Calculated properties

AlVO3 (R32) by hybrid DFT (HSE06) => conventional cell volume (hexagonal axes, 120 atoms) 1115 Å³
Sc4Si2N (I4/mmm, No. 139) by DFT (r2SCAN) => conventional cell volume (Z = 2) 252.6 Å³
CoGa2 (P4/mmm, No. 123) by DFT (LDA) => conventional cell volume 42.15 Å³, number of atoms in the cell 3
defect spinel Zn2Ti3O8 by DFT (r2SCAN) => conventional cell volume (Z = 4) 587.6 Å³